cubic indium monophosphide (space group F-43m, cubic), oxygen-sulfur pair (O_P–S_P); HSE06 (remark: the host may rearrange around O_P–S_P(0)); E_bind (positive = bound) for O_P^{×} + S_P^{•} + e⁻ -> (O_P–S_P)^{×}: 0.52 eV
CoSi2(110) (Fm-3m) deposited on As2Te3(001) (C2/m); r2SCAN+rVV10 (remark: this method failed a lab check: work of separation); work of separation: 1.22 J m-2
Sb2ScTe2 (space group R-3m, rhombohedral); r2SCAN+rVV10; incompressibility: 37 GPa
Y-Mg-Rh-Ga compound Y2MgRh4Ga3 (space group P-4m2, tetragonal); r²SCAN; shear modulus of elasticity: 23.1 GPa; elastic modulus (E): 65.3 GPa; Poisson coefficient: 0.41; mass per unit volume: 7.59 g cm⁻³; bulk modulus: 123 GPa; universal anisotropy index (5G_V/G_R + K_V/K_R − 6): 0.94